{"compound": "ZnSe", "system": "In-for-Zn substitution paired with a Li-for-Zn substitution", "method": "HSE", "magnetic moment (q = 0) [μ_B]": 0}
{"compound": "AlN", "system": "Ca-for-Al substitution paired with a Ga-for-Al substitution", "method": "HSE", "magnetic moment (q = +1) [μ_B]": 2, "magnetic moment (q = 0) [μ_B]": 1, "magnetic moment (q = -1) [μ_B]": 0}
{"compound": "orthorhombic HfO2", "space_group": "Pca21, orthorhombic", "system": "Ta-for-Hf substitution paired with an Y-for-Hf substitution", "method": "HSE", "magnetic moment (q = +1) [μ_B]": 1, "magnetic moment (q = 0) [μ_B]": 0, "magnetic moment (q = -1) [μ_B]": 1}
{"compound": "GaN", "system": "As-for-N substitution paired with F at an interstitial site", "method": "HSE", "remark": "the host may rearrange around As_N–F_i(+1); As_N–F_i can rearrange into a lower defect", "magnetic moment (q = +1) [μ_B]": 0}
{"compound": "Ge", "system": "substitutional C atom", "method": "HSE", "magnetic moment (q = 0) [μ_B]": 0}
{"compound": "beta-Ga2O3", "space_group": "C2/m, monoclinic", "system": "Be-for-Ga substitution paired with a vacant Ga site", "method": "HSE", "remark": "Be_Ga–v_Ga can rearrange into a lower defect", "magnetic moment (q = -2) [μ_B]": 2, "magnetic moment (q = -3) [μ_B]": 1}
{"compound": "bixbyite In2O3", "space_group": "Ia-3", "system": "Ge on In's site next to Zr on In's site", "method": "HSE", "magnetic moment (q = +2) [μ_B]": 0}
{"compound": "alpha-quartz GeO2", "system": "H at an interstitial site", "method": "HSE", "remark": "the host may rearrange around H_i(-1)", "magnetic moment (q = -1) [μ_B]": 0}
{"compound": "beta-Si3N4", "space_group": "P63/m", "system": "N vacancy", "method": "HSE", "magnetic moment (q = +3) [μ_B]": 0, "magnetic moment (q = +1) [μ_B]": 0, "magnetic moment (q = 0) [μ_B]": 1, "magnetic moment (q = -1) [μ_B]": 0, "magnetic moment (q = -2) [μ_B]": 1, "magnetic moment (q = -3) [μ_B]": 0}
{"compound": "GaAs", "system": "O-for-As substitution paired with a Te-for-As substitution", "method": "HSE", "magnetic moment (q = +2) [μ_B]": 0}
{"compound": "rutile SnO2", "system": "N-for-O substitution paired with a Zn-for-Sn substitution", "method": "HSE", "remark": "N_O–Zn_Sn(+5) may not be converged", "magnetic moment (q = +5) [μ_B]": 0}
{"compound": "anatase TiO2", "system": "Al-for-Ti substitution", "method": "HSE", "magnetic moment (q = 0) [μ_B]": 1, "magnetic moment (q = -1) [μ_B]": 0}
{"compound": "AlAs", "system": "Te-for-As substitution paired with H at an interstitial site", "method": "HSE", "magnetic moment (q = 0) [μ_B]": 0}
{"compound": "h-BN", "system": "C-for-B substitution paired with a C-for-B substitution", "method": "HSE", "magnetic moment (q = +2) [μ_B]": 0, "magnetic moment (q = +1) [μ_B]": 1, "magnetic moment (q = 0) [μ_B]": 0, "magnetic moment (q = -1) [μ_B]": 1}
{"compound": "MgO", "system": "Li-for-Mg substitution paired with a N-for-O substitution", "method": "HSE", "magnetic moment (q = +3) [μ_B]": 1, "magnetic moment (q = 0) [μ_B]": 2, "magnetic moment (q = -1) [μ_B]": 1, "magnetic moment (q = -2) [μ_B]": 0}
{"compound": "ordered Hf0.5Zr0.5O2", "space_group": "Pc, monoclinic", "system": "Ga-for-Hf substitution, compositionally ordered alloy", "method": "HSE", "magnetic moment (q = 0) [μ_B]": 1, "magnetic moment (q = -1) [μ_B]": 0}